C1 Pd1 Zr3 [Cmcm], (010) slab, alt. termination by r2SCAN meta-GGA -> specific surface energy 1.84 J m-2
Fe1 Pd3 Ti4 [P4/mmm], (110) slab, d_slab = 4.0 Å by r2SCAN meta-GGA (remark: doubtful) -> specific surface energy 1.81 J m-2
Au2 Ir1 Mg3 [P4/mmm], (110) slab, d_slab = 8.8 Å by HSE06 hybrid DFT (remark: doubtful: it includes the strain energy of another functional's geometry) -> specific surface energy 1.27 J m-2
Mo8 W1 [I4/mmm], (211) slab by r2SCAN meta-GGA -> specific surface energy 3.32 J m-2
PbSb2O6-type SrSb2O6 [P-31m], (2-1-12) slab by r2SCAN meta-GGA -> specific surface energy 1.08 J m-2
HBO2 [P1], (001) surface by r2SCAN meta-GGA -> specific surface energy 0.19 J m-2
A15 Mo3Si, (210) slab by r2SCAN meta-GGA -> specific surface energy 2.90 J m-2
Ag1 Dy1 Se2 [P2_12_12_1], (001) slab, Se termination above DyAg, Se and Se by r2SCAN meta-GGA -> specific surface energy 0.53 J m-2
B2 C2 Dy1 [P4/mbm], (100) slab, a half layer of Dy termination above B by r2SCAN meta-GGA -> specific surface energy 2.35 J m-2
ZnMn2O4 [I41/amd], (001) surface, ending in half a plane of Zn over Mn2O4 by r2SCAN+U -> specific surface energy 0.97 J m-2
As2 Mn2 Sr1 [I4/mmm], (001) slab, a half layer of Sr termination above As by r2SCAN meta-GGA (remark: The ionisation energy lies outside the usual range, so it may be wrong) -> specific surface energy 0.62 J m-2
Al2 As10 Au3 Ga1 Li10 Zn4 [C222], (041) slab by r2SCAN meta-GGA -> specific surface energy 0.52 J m-2
ordered Mg2Si0.25Sn0.75 [Pm-3m], (111) slab, d_slab = 11.5 Å by WC (remark: doubtful: it includes the strain energy of another functional's geometry) -> specific surface energy 0.58 J m-2
P1 Rh1 S1 [P2_13], (210) slab by r2SCAN meta-GGA -> specific surface energy 1.72 J m-2
P4 Rh6 Y1 [P-6], (20-21) slab by r2SCAN meta-GGA -> specific surface energy 1.45 J m-2
Al2 O6 Te1 [P4_2/mnm], (110) slab, 3 O termination above Al4Te2O6 by r2SCAN meta-GGA -> specific surface energy 1.61 J m-2
Ag2 Mg2 O6 Se1 [C2/m], (001) slab, a half layer of Ag termination above 3 O by r2SCAN meta-GGA -> specific surface energy 0.99 J m-2
Cr6 Ge6 Mg1 Ti5 [Amm2], (101) slab by r2SCAN meta-GGA -> specific surface energy 1.63 J m-2
Ba2 Ga1 Ge1 N1 [P2_1/m], (10-1) slab, Ge termination above Ba by r2SCAN+rVV10 -> specific surface energy 0.75 J m-2
Y2Co7 [R-3m], (0001) surface, ending in half a plane of Co over Y by r2SCAN meta-GGA -> specific surface energy 1.57 J m-2
Ag1 Ga1 Se3 Zn1 [Cm], (010) slab, d_slab = 8.0 Å by DFT (PBEsol) -> specific surface energy 0.31 J m-2
Te1 Ti3 [Pm-3m], (111) slab, d_slab = 11.8 Å by DFT-LDA (remark: doubtful: it includes the strain energy of another functional's geometry) -> specific surface energy 1.49 J m-2
Cr2 S1 Se2 [C2/c], (10-2) slab by r2SCAN+rVV10 -> specific surface energy 0.85 J m-2
In6 La1 Ni3 [Pmmn], (012) slab, spin-restricted by r2SCAN meta-GGA -> specific surface energy 1.03 J m-2